{"compound": "Ag3AsS4", "space_group": "I-42m", "method": "r2SCAN", "wavenumber ν̃ of the most intense IR line [cm-1]": 357, "maximum IR mode intensity [km/mol]": 821, "total infrared absorption intensity [km/mol]": 1672, "maximum polar LO phonon wavenumber [cm-1]": 381}
{"compound": "SiO2", "space_group": "Cm", "method": "r2SCAN", "wavenumber ν̃ of the most intense IR line [cm-1]": 1093, "maximum IR mode intensity [km/mol]": 553, "total infrared absorption intensity [km/mol]": 2346, "maximum polar LO phonon wavenumber [cm-1]": 1259}
{"compound": "elpasolite CrNaRb2F6", "method": "r2SCAN+U and HSE06", "wavenumber ν̃ of the most intense IR line [cm-1]": 514, "maximum IR mode intensity [km/mol]": 1251, "total infrared absorption intensity [km/mol]": 1927, "maximum polar LO phonon wavenumber [cm-1]": 583}
{"compound": "ZrP2O6F2", "space_group": "P-3m1", "method": "r2SCAN+rVV10 and r2SCAN", "wavenumber ν̃ of the most intense IR line [cm-1]": 1099, "maximum IR mode intensity [km/mol]": 7162, "total infrared absorption intensity [km/mol]": 11068, "maximum polar LO phonon wavenumber [cm-1]": 1291}
{"compound": "Ca2Co2B2P4O16(OH)2·4H2O", "space_group": "P-1", "method": "r2SCAN+U and HSE06", "wavenumber ν̃ of the most intense IR line [cm-1]": 3520, "maximum IR mode intensity [km/mol]": 3968, "total infrared absorption intensity [km/mol]": 35508, "maximum polar LO phonon wavenumber [cm-1]": 3728}
{"compound": "La2O2CN2", "space_group": "P63/mmc", "method": "r2SCAN", "wavenumber ν̃ of the most intense IR line [cm-1]": 2093, "maximum IR mode intensity [km/mol]": 4342, "total infrared absorption intensity [km/mol]": 8716, "maximum polar LO phonon wavenumber [cm-1]": 2189}
{"compound": "Sr2B5O9(OH)·H2O", "space_group": "P1", "method": "r2SCAN", "wavenumber ν̃ of the most intense IR line [cm-1]": 1901, "maximum IR mode intensity [km/mol]": 1864, "total infrared absorption intensity [km/mol]": 19609, "maximum polar LO phonon wavenumber [cm-1]": 3803}
{"compound": "ThBaBr6", "space_group": "Pmma", "method": "r2SCAN+rVV10 and r2SCAN", "wavenumber ν̃ of the most intense IR line [cm-1]": 102, "maximum IR mode intensity [km/mol]": 299, "total infrared absorption intensity [km/mol]": 998, "maximum polar LO phonon wavenumber [cm-1]": 182}
{"compound": "Sr6BP5O20", "space_group": "I-4c2", "method": "r2SCAN", "wavenumber ν̃ of the most intense IR line [cm-1]": 1150, "maximum IR mode intensity [km/mol]": 3516, "total infrared absorption intensity [km/mol]": 20142, "maximum polar LO phonon wavenumber [cm-1]": 1219}
{"compound": "Ca4As2S", "space_group": "I-42d", "method": "r2SCAN", "wavenumber ν̃ of the most intense IR line [cm-1]": 210, "maximum IR mode intensity [km/mol]": 557, "total infrared absorption intensity [km/mol]": 2935, "maximum polar LO phonon wavenumber [cm-1]": 279}
{"compound": "Al6Ge5", "space_group": "R-3c", "method": "r2SCAN", "wavenumber ν̃ of the most intense IR line [cm-1]": 255, "maximum IR mode intensity [km/mol]": 1146, "total infrared absorption intensity [km/mol]": 4822, "maximum polar LO phonon wavenumber [cm-1]": 348}
{"compound": "TaO2F", "space_group": "Cc", "method": "r2SCAN", "wavenumber ν̃ of the most intense IR line [cm-1]": 545, "maximum IR mode intensity [km/mol]": 2092, "total infrared absorption intensity [km/mol]": 7779, "maximum polar LO phonon wavenumber [cm-1]": 1070}
{"compound": "SnMnNi2O6", "space_group": "R3", "method": "r2SCAN+U and HSE06", "wavenumber ν̃ of the most intense IR line [cm-1]": 491, "maximum IR mode intensity [km/mol]": 2038, "total infrared absorption intensity [km/mol]": 7876, "maximum polar LO phonon wavenumber [cm-1]": 709}
{"compound": "AgC4N3", "space_group": "Ima2", "method": "r2SCAN+rVV10 and r2SCAN", "wavenumber ν̃ of the most intense IR line [cm-1]": 2228, "maximum IR mode intensity [km/mol]": 1019, "total infrared absorption intensity [km/mol]": 2025, "maximum polar LO phonon wavenumber [cm-1]": 2299}
{"compound": "RhCa2SbO6", "space_group": "P21/c", "method": "r2SCAN", "wavenumber ν̃ of the most intense IR line [cm-1]": 586, "maximum IR mode intensity [km/mol]": 1288, "total infrared absorption intensity [km/mol]": 7815, "maximum polar LO phonon wavenumber [cm-1]": 701}
{"compound": "SrAg2Te2", "space_group": "P-3m1", "method": "r2SCAN+rVV10 and r2SCAN", "wavenumber ν̃ of the most intense IR line [cm-1]": 122, "maximum IR mode intensity [km/mol]": 345, "total infrared absorption intensity [km/mol]": 574, "maximum polar LO phonon wavenumber [cm-1]": 162}
{"compound": "MgVO3", "space_group": "Pnma", "method": "r2SCAN+U and HSE06", "wavenumber ν̃ of the most intense IR line [cm-1]": 237, "maximum IR mode intensity [km/mol]": 1477, "total infrared absorption intensity [km/mol]": 8380, "maximum polar LO phonon wavenumber [cm-1]": 867}
{"compound": "PtMgTeO6", "space_group": "P-31c", "method": "r2SCAN", "wavenumber ν̃ of the most intense IR line [cm-1]": 534, "maximum IR mode intensity [km/mol]": 2919, "total infrared absorption intensity [km/mol]": 5068, "maximum polar LO phonon wavenumber [cm-1]": 706}
{"compound": "Sr3BCNCl2", "space_group": "Pnma", "method": "r2SCAN", "wavenumber ν̃ of the most intense IR line [cm-1]": 1534, "maximum IR mode intensity [km/mol]": 2572, "total infrared absorption intensity [km/mol]": 5220, "maximum polar LO phonon wavenumber [cm-1]": 1593}
{"compound": "Ag2YO4", "space_group": "C2/c", "method": "r2SCAN and HSE06", "wavenumber ν̃ of the most intense IR line [cm-1]": 528, "maximum IR mode intensity [km/mol]": 879, "total infrared absorption intensity [km/mol]": 4081, "maximum polar LO phonon wavenumber [cm-1]": 621}
{"compound": "Be2SeS", "space_group": "I-42d", "method": "r2SCAN", "wavenumber ν̃ of the most intense IR line [cm-1]": 535, "maximum IR mode intensity [km/mol]": 1369, "total infrared absorption intensity [km/mol]": 2141, "maximum polar LO phonon wavenumber [cm-1]": 626}
{"compound": "EuLiPS4", "space_group": "I41/acd", "method": "r2SCAN and HSE06", "wavenumber ν̃ of the most intense IR line [cm-1]": 435, "maximum IR mode intensity [km/mol]": 587, "total infrared absorption intensity [km/mol]": 2024, "maximum polar LO phonon wavenumber [cm-1]": 587}
{"compound": "NaGe2VO6", "space_group": "C2/c", "method": "r2SCAN+U and HSE06", "wavenumber ν̃ of the most intense IR line [cm-1]": 729, "maximum IR mode intensity [km/mol]": 1244, "total infrared absorption intensity [km/mol]": 6911, "maximum polar LO phonon wavenumber [cm-1]": 937}
{"compound": "Mg14NiAlO16", "space_group": "Pmmm", "method": "r2SCAN+U and HSE06", "wavenumber ν̃ of the most intense IR line [cm-1]": 434, "maximum IR mode intensity [km/mol]": 3749, "total infrared absorption intensity [km/mol]": 19568, "maximum polar LO phonon wavenumber [cm-1]": 797}
{"compound": "ZnCa2Sb2", "space_group": "Cmc21", "method": "r2SCAN+rVV10 and r2SCAN", "wavenumber ν̃ of the most intense IR line [cm-1]": 170, "maximum IR mode intensity [km/mol]": 378, "total infrared absorption intensity [km/mol]": 1410, "maximum polar LO phonon wavenumber [cm-1]": 246}
{"compound": "BaNdCuO5B", "space_group": "P4bm", "method": "r2SCAN and HSE06", "wavenumber ν̃ of the most intense IR line [cm-1]": 1250, "maximum IR mode intensity [km/mol]": 1570, "total infrared absorption intensity [km/mol]": 7103, "maximum polar LO phonon wavenumber [cm-1]": 1329}
{"compound": "MnNdPO", "space_group": "P4/nmm", "method": "r2SCAN and HSE06", "wavenumber ν̃ of the most intense IR line [cm-1]": 360, "maximum IR mode intensity [km/mol]": 1203, "total infrared absorption intensity [km/mol]": 2821, "maximum polar LO phonon wavenumber [cm-1]": 556}
{"compound": "AlBS3", "space_group": "Cmc21", "method": "r2SCAN+rVV10 and r2SCAN", "wavenumber ν̃ of the most intense IR line [cm-1]": 459, "maximum IR mode intensity [km/mol]": 807, "total infrared absorption intensity [km/mol]": 2511, "maximum polar LO phonon wavenumber [cm-1]": 787}
{"compound": "Ru3Ti2As2", "space_group": "R3m", "method": "r2SCAN", "wavenumber ν̃ of the most intense IR line [cm-1]": 238, "maximum IR mode intensity [km/mol]": 2008, "total infrared absorption intensity [km/mol]": 8040, "maximum polar LO phonon wavenumber [cm-1]": 332}
{"compound": "SrGeV2O8", "space_group": "C2/c", "method": "r2SCAN", "wavenumber ν̃ of the most intense IR line [cm-1]": 732, "maximum IR mode intensity [km/mol]": 2817, "total infrared absorption intensity [km/mol]": 10492, "maximum polar LO phonon wavenumber [cm-1]": 1021}
{"compound": "ZnNiPt2O6", "space_group": "Cmmm", "method": "r2SCAN+U", "wavenumber ν̃ of the most intense IR line [cm-1]": 629, "maximum IR mode intensity [km/mol]": 1166, "total infrared absorption intensity [km/mol]": 3755, "maximum polar LO phonon wavenumber [cm-1]": 755}
{"compound": "RhCrZnO4", "space_group": "Imma", "method": "r2SCAN+U and HSE06", "wavenumber ν̃ of the most intense IR line [cm-1]": 497, "maximum IR mode intensity [km/mol]": 1065, "total infrared absorption intensity [km/mol]": 3970, "maximum polar LO phonon wavenumber [cm-1]": 686}